Calculated properties

crystal, space group, functional, remark, calculated lowest direct bandgap [eV]
Na₃SmTb₂S₆, "C2/m, no. 12", HSE06, 4f levels left out, 3.50